compound	space group	functional	result
trigonal Rb₃Ag₂HgF₉	P3̄m1	r2SCAN	mean atoms-in-molecules (AIM) charge on Rb 0.92 e; mean atoms-in-molecules (AIM) charge on Ag 1.21 e; mean atoms-in-molecules (AIM) charge on Hg 1.33 e; mean atoms-in-molecules (AIM) charge on F -0.72 e
tetragonal Ni₂RuRh₅	I4/mmm	r2SCAN	mean atoms-in-molecules (AIM) charge on Ni 0.24 e; mean atoms-in-molecules (AIM) charge on Ru 0.14 e; mean atoms-in-molecules (AIM) charge on Rh -0.12 e
cubic Mg₃MnIr₂	Fd3̄m	r2SCAN	mean atoms-in-molecules (AIM) charge on Mg 1.51 e; mean atoms-in-molecules (AIM) charge on Mn 0.63 e; mean atoms-in-molecules (AIM) charge on Ir -2.57 e
orthorhombic Ba₅Zn₆	Cmmm	r2SCAN	mean atoms-in-molecules (AIM) charge on Ba 1.02 e; mean atoms-in-molecules (AIM) charge on Zn -0.85 e
tetragonal CoPt₆Ga	P4/mmm	r2SCAN	mean atoms-in-molecules (AIM) charge on Co 0.82 e; mean atoms-in-molecules (AIM) charge on Pt -0.30 e; mean atoms-in-molecules (AIM) charge on Ga 0.99 e
orthorhombic CaB₁₂C₂	Imma	r2SCAN	mean atoms-in-molecules (AIM) charge on Ca 1.42 e; mean atoms-in-molecules (AIM) charge on B 0.17 e; mean atoms-in-molecules (AIM) charge on C -1.70 e
FeSbS	Pbca	r2SCAN	mean atoms-in-molecules (AIM) charge on Fe 0.38 e; mean atoms-in-molecules (AIM) charge on Sb 0.37 e; mean atoms-in-molecules (AIM) charge on S -0.74 e
orthorhombic Sr₃As₂	Pnma	r²SCAN+rVV10	mean atoms-in-molecules (AIM) charge on Sr 1.37 e; mean atoms-in-molecules (AIM) charge on As -2.05 e
rhombohedral Rb₃Ru₂O₆	R3	r2SCAN	mean atoms-in-molecules (AIM) charge on Rb 0.87 e; mean atoms-in-molecules (AIM) charge on Ru 1.83 e; mean atoms-in-molecules (AIM) charge on O -1.04 e
orthorhombic AgCrO₄	Cmcm	r2SCAN	mean atoms-in-molecules (AIM) charge on Ag 1.20 e; mean atoms-in-molecules (AIM) charge on Cr 2.18 e; mean atoms-in-molecules (AIM) charge on O -0.84 e
double perovskite La₂CoTiO₆	-	r²SCAN+U	mean atoms-in-molecules (AIM) charge on La 2.15 e; mean atoms-in-molecules (AIM) charge on Co 1.40 e; mean atoms-in-molecules (AIM) charge on Ti 2.34 e; mean atoms-in-molecules (AIM) charge on O -1.34 e
monoclinic ThWO₄(TeO₃)	P2₁/c	r2SCAN	mean atoms-in-molecules (AIM) charge on Th 2.90 e; mean atoms-in-molecules (AIM) charge on W 3.06 e; mean atoms-in-molecules (AIM) charge on Te 2.45 e; mean atoms-in-molecules (AIM) charge on O -1.20 e